Calculated properties

Crystal & Symmetry & Theory & Result \\
\hline
Ni2AsSb & P-6m2 & PBE & volume of the unit cell 64.46 Å³; number of formula units Z 1 \\
Pt$_2$AuAg & #25 & EAM (force field) & volume of the unit cell (4 atoms) 62.96 Å³ \\
Ti$_2$NbVSi$_4$ & #47 & MACE-MPA-0 (machine-learned potential) & volume of the unit cell (8 atoms) 116.3 Å³ \\
Li$_3$AuSe$_2$ & #167 & PBEsol & cell volume (hexagonal axes) 686.4 Å³; number of atoms in the cell 36; volume per atom 19.07 Å³ \\
BaAlO2(O2) & C2221 & r2SCAN & unit-cell volume 343.0 Å³; number of atoms in the cell 24; volume per atom 14.29 Å³ \\
Heusler LiAg$_2$Sn & - & PBE & volume of the unit cell (16 atoms) 298.5 Å³; volume per atom 18.66 Å³ \\
ZnMn2SiS5 & P21/c & r²SCAN+rVV10 & cell volume V (36 atoms) 696.2 Å³; volume per atom 19.34 Å³ \\
LiAuAgAl & #216 & PET-OMat-S (machine-learned potential) & unit-cell volume (16 atoms) 259.5 Å³ \\
Cu$_2$NiAlTe$_4$ & #121 & PBEsol & unit-cell volume (Z = 2) 400.5 Å³; volume per atom 25.03 Å³ \\
L12 Ni$_3$Fe & #221 & PBEsol & conventional cell volume 42.39 Å³; number of atoms in the cell 4 \\
Sc6IrO12 & R-3 & r2SCAN & cell volume (hexagonal axes, Z = 3) 644.7 Å³ \\
In3Al5As8 & Amm2 & LDA & unit-cell volume 769.1 Å³; number of formula units Z 2 \\